rhombohedral C3SSe3Y8 (R-3m) was studied in r²SCAN, where its interband part of Im ε(ω) at a photon energy of 3 eV equals 5.8 and its interband part of Im ε(ω) at a photon energy of 5 eV equals 7.3.

Within r2SCAN+rVV10, rhombohedral H2Se2TeTh2 (R-3m) is found to have a formation energy relative to the convex hull of 32 meV atom⁻¹, an energy of cohesion of 5.05 eV atom⁻¹, a theoretical density of 7.71 g cm⁻³ and a spin-orbit-corrected formation energy per atom of -1.442 eV atom⁻¹.